Computed values

GGA-PBEsol run on Ni3In2 in P-3m1, trigonal, at the lattice parameters of Au3In2 finished: magnetic moment per atom = 0.11 μ_B/atom
HSE run on CdMn2Br6 in C2/m, monoclinic finished: maximum magnitude of the atomic-sphere moment μ(Mn) = 4.57 μ_B
r²SCAN run on UPtSn in F-43m, cubic finished: U 6d projected DOS at the Fermi level (states/eV per U atom) = 0.064, U 5f projected DOS at the Fermi level (states/eV per U atom) = 0.82, Pt 5d projected DOS at the Fermi level (states/eV per Pt atom) = 0.026, Sn 5s projected DOS at the Fermi level (states/eV per Sn atom) = 0.00, Sn 5p projected DOS at the Fermi level (states/eV per Sn atom) = 0.024
r2SCAN+rVV10 with HSE06 band edges run on F-43m AlP(110) on Immm Sr2PdO3(001) finished: ΔE_v (AlP relative to Sr2PdO3) = 1.08 eV, ΔE_c (AlP relative to Sr2PdO3) = 1.32 eV
r2SCAN+rVV10 run on CsMnZrS3 in Cmcm, orthorhombic finished: Cs 5p orbital occupancy per atom = 6.0, band center ε_5p − E_F of occupied Cs states = -9.66 eV, Mn 3d orbital occupancy per atom = 5.5, band center ε_3d − E_F of occupied Mn states = -3.35 eV, Zr 4d orbital occupancy per atom = 2.8, S 3p orbital occupancy per atom = 4.9
HSE run on Cd2ZnSe3 in Imm2, orthorhombic, Zn vacancy (remark: further charges may be stable) finished: (2+/0) charge transition level above the VBM = 0.44 eV, (2+/0) charge transition level below the CBM = 1.27 eV
r²SCAN run on SrPdGe2 in Cmcm finished: (ρλ)_max (worst transport axis) = 30.9 ×10⁻¹⁶ Ω m²
r²SCAN run on KHf2Zr4As3Te6 in C2/m, monoclinic finished: charge-current spin polarization P_j (majority spin positive) = 0.00 %, smallest unscreened plasma frequency for any polarisation direction = 0.30 eV, intraband plasma frequency maximised over crystal directions = 3.81 eV, electron mean free path–resistivity product λρ_0 = 29.4 10⁻¹⁶ Ω m², resistivity times electron mean free path along the axis where the product is smallest = 19.7 10⁻¹⁶ Ω m², Fermi velocity (RMS average) = 5.41 10⁵ m/s
r²SCAN run on Na2SrPuF8 in I-4m2, tetragonal finished: density of states effective mass for electrons = 25 m0, conduction-band effective DOS at 300 K = 3.1e+21 cm⁻³, energy of the next same-spin conduction band above the lowest conduction band = 0.01 eV, energy of the opposite-spin conduction band minimum above the CBM = 0.98 eV, hole mass = 33 m0, m*_DOS,h = 18 m0
r²SCAN run on Ti4Pd5Zn in P4/mmm finished: mean net atomic charge of Ti from Bader analysis = 1.28 e, mean net atomic charge of Pd from Bader analysis = -1.10 e, mean net atomic charge of Zn from Bader analysis = 0.40 e
r2SCAN+U and HSE06 run on Y2MnSbO7 in Imma finished: frequency of the strongest IR mode = 398 cm-1, integrated molar absorption coefficient of the strongest IR band = 1591 km/mol, summed IR intensity ΣI_IR = 9229 km/mol, ω_LO,max = 756 cm-1
G₀W₀@r2SCAN, before the exciton run on AsTeS2 in P1 finished: computed G₀W₀ quasiparticle gap (excitonic effects neglected) = 1.81 eV
GGA-PBEsol run on L21 Co2FeSi finished: majority-spin plasma energy = 5.9 eV, density of states at the Fermi energy in the majority spin channel = 0.18 per eV per atom, λ_ep for majority-spin carriers = 0.21, electron–phonon transport coupling constant λ_tr for majority-spin carriers = 0.24, plasma frequency of the minority-spin carriers = 1.9 eV, spin-resolved e-ph coupling parameter λ (minority spin) = 0.94
r2SCAN+rVV10 run on ThOTe in P4/nmm (remark: without LO-TO splitting) finished: top zone-centre optical mode = 409 cm-1
r2SCAN+U run on FrTlNiF6 in Imma, orthorhombic finished: energy above the hull (EAH) = 0.0 meV atom⁻¹, mass density = 6.22 g/cm^3, formation energy per atom including spin-orbit coupling = -2.353 eV/atom
r²SCAN run on Cd4ZnS5 in R3m, rhombohedral finished: rms thermal displacement of Cd atoms parallel to c at 298 K = 0.133 Å, root mean square atomic displacement (Cd, ⊥ c, 298 K) = 0.135 Å, rms thermal displacement of Zn atoms parallel to c at 298 K = 0.116 Å, root mean square atomic displacement (Zn, ⊥ c, 298 K) = 0.125 Å, rms thermal displacement of S atoms parallel to c at 298 K = 0.116 Å, root mean square atomic displacement (S, ⊥ c, 298 K) = 0.118 Å